Calculated properties

Q: What does r2SCAN+rVV10 give for C12H11ClN4O (space group P-1)?
A: The field gradient Vzz (O) is -17.2 ×10²¹ V/m², the field gradient's asymmetry (O) is 0.11, the quadrupole coupling size (O) is 10.6 MHz, the highest NQR line (O) is 3.18 MHz, the field gradient Vzz (Cl) is 34.0 ×10²¹ V/m² and the field gradient's asymmetry (Cl) is 0.17.

Q: What does r2SCAN meta-GGA give for Y2ScSi2 (space group P4/mbm)?
A: The field gradient Vzz (Y) is 2.97 ×10²¹ V/m², the field gradient's asymmetry (Y) is 0.23, the field gradient Vzz (Sc) is 2.58 ×10²¹ V/m², the field gradient's asymmetry (Sc) is 0.00, the quadrupole coupling size (Sc) is 13.7 MHz and the highest NQR line (Sc) is 2.94 MHz.

Task: estimate the r2SCAN meta-GGA result for La6Ag2CN (space group P21/c).
Answer: field gradient Vzz (C) -0.44 ×10²¹ V/m², field gradient's asymmetry (C) 0.82, field gradient Vzz (N) -0.86 ×10²¹ V/m², field gradient's asymmetry (N) 0.10, quadrupole coupling size (N) 0.426 MHz and highest NQR line (N) 0.330 MHz

Q: What does r2SCAN meta-GGA give for SrAgAu2In (space group I-4m2)?
A: The field gradient Vzz (In) is -5.58 ×10²¹ V/m², the field gradient's asymmetry (In) is 0.00, the quadrupole coupling size (In) is 104 MHz and the highest NQR line (In) is 17.4 MHz.

Q: What does r2SCAN+rVV10 give for C3H3F3LiNO3S (space group P21/c)?
A: The field gradient Vzz (Li) is -0.054 ×10²¹ V/m², the field gradient's asymmetry (Li) is 0.95, the quadrupole coupling size (Li) is 0.053 MHz, the highest NQR line (Li) is 0.030 MHz, the field gradient Vzz (N) is -6.71 ×10²¹ V/m² and the field gradient's asymmetry (N) is 0.02.

Task: estimate the r2SCAN meta-GGA result for 6H-LiBa3Ir2O9.
Answer: field gradient Vzz (Li) 0.025 ×10²¹ V/m², quadrupole coupling size (Li) 0.024 MHz and highest NQR line (Li) 0.012 MHz

Q: What does r2SCAN+rVV10 give for C2PN3Cl4 (space group Cmcm)?
A: The field gradient Vzz (C) is -2.53 ×10²¹ V/m², the field gradient's asymmetry (C) is 0.49, the field gradient Vzz (P) is 3.73 ×10²¹ V/m² and the field gradient's asymmetry (P) is 0.18.

Q: What does r2SCAN meta-GGA give for Sr3Pd7Zn2 (space group R-3m)?
A: The field gradient Vzz (Zn) is -7.35 ×10²¹ V/m², the field gradient's asymmetry (Zn) is 0.00, the quadrupole coupling size (Zn) is 21.7 MHz and the highest NQR line (Zn) is 6.51 MHz.